{"compound": "Co2AuSn4", "space_group": "R-3m", "method": "DFT-r2SCAN", "elastic constant C11 [GPa]": 168, "elastic constant C12 [GPa]": 86.9, "elastic constant C13 [GPa]": 74.9, "elastic constant C33 [GPa]": 200, "elastic constant C44 [GPa]": 55.5, "elastic constant C14 [GPa]": -9.0}